{"formula": "RbTcHCl6", "sg": "P1", "xc": "r²SCAN+rVV10", "Vzz at the Rb nucleus [×10²¹ V/m²]": 2.10, "η of the EFG at Rb": 0.61, "Rb NQCC (absolute value) [MHz]": 6.77, "highest nuclear quadrupole resonance frequency of rubidium [MHz]": 3.59, "Vzz at the Tc nucleus [×10²¹ V/m²]": 10.9, "η of the EFG at Tc": 0.05}
{"formula": "PrBi2O4I", "sg": "No. 123", "case": "at a temperature of 600 K", "xc": "r²SCAN", "a-axis κph within one 100 nm crystallite [W/mK]": 2.8, "phonon thermal conductivity in the b direction inside one 100 nm grain [W/mK]": 2.8, "c-axis lattice thermal conductivity of a single 100 nm grain [W/mK]": 0.53}
{"formula": "Sr2CrNpO6", "sg": "P-1", "xc": "r²SCAN+U", "Vzz at the Sr nucleus [×10²¹ V/m²]": -3.80, "η of the EFG at Sr": 0.43, "Sr NQCC (absolute value) [MHz]": 28.0, "highest nuclear quadrupole resonance frequency of strontium [MHz]": 4.60, "Vzz at the Cr nucleus [×10²¹ V/m²]": -0.46, "η of the EFG at Cr": 0.51}
{"formula": "PdCuAl3", "sg": "No. 36", "xc": "r²SCAN", "orbital-resolved DOS at EF for Pd 4d (eV⁻¹ per Pd atom)": 0.074, "orbital-resolved DOS at EF for Cu 3d (eV⁻¹ per Cu atom)": 0.040, "orbital-resolved DOS at EF for Al 3p (eV⁻¹ per Al atom)": 0.11}